Calculated properties

When Mn3Ni (P63/mmc) is calculated with r2SCAN meta-GGA, the energy above the ground-state hull is 22 meV per atom, the cohesive energy per atom is 3.71 eV/atom, the DOS(E_F) is 0.43 per eV per atom, the unenhanced Sommerfeld coefficient γ is 4.08 mJ/(mol K²) and the ρ_calc is 7.16 g/cm³.
We ran r2SCAN meta-GGA on AgIrCa3 (Fmmm, No. 69) and found that its energy above the ground-state hull is 35 meV per atom, its cohesive energy per atom is 3.56 eV/atom, its DOS(E_F) is 0.43 per eV per atom, its unenhanced Sommerfeld coefficient γ is 5.10 mJ/(mol K²), its ρ_calc is 5.47 g/cm³ and its formation energy with SOC is -0.294 eV/atom.
We ran r2SCAN meta-GGA on Sc6SbS5 (C2/m, No. 12) and found that its energy above the ground-state hull is 63 meV per atom, its cohesive energy per atom is 5.35 eV/atom, its DOS(E_F) is 0.48 per eV per atom, its unenhanced Sommerfeld coefficient γ is 13.6 mJ/(mol K²), its ρ_calc is 4.03 g/cm³ and its formation energy with SOC is -1.893 eV/atom.
When palladium disulfide (PdS2) (Pnnm, No. 58) is calculated with r2SCAN meta-GGA, the energy above the ground-state hull is 87 meV per atom, the cohesive energy per atom is 3.59 eV/atom, the DOS(E_F) is 0.48 per eV per atom, the unenhanced Sommerfeld coefficient γ is 3.39 mJ/(mol K²) and the ρ_calc is 5.31 g/cm³. Experiment gives PdS2 (orthorhombic, Pbca) a density of 4.71 g/cm³.